Cd3 S1 Te2 (P3m1), rhodium-for-cadmium substitution (Rh_Cd) | the study of a defect (r²SCAN+rVV10, against HSE06's band edges) | ΔEf of the defect at midgap under optimal growth conditions for its formation: 1.70 eV | defect formation energy at mid-gap on the lowest-energy site under the most favorable growth conditions: 1.70 eV
As2 Bi1 Mn1 O8 (I-4m2) | r²SCAN+U | magnetic polarization J: 0.36 T | spin polarisation at the Fermi level: 35 %